Computed values

Crystal	Functional	Remark	S_vib(300 K) [k_B per atom]	Zero-point vibrational energy [meV atom⁻¹]
Ba0.39Al0.33Si0.18B0.1O0.79N0.41 glass	r²SCAN+rVV10	a learned potential made the glass	2.44	80.6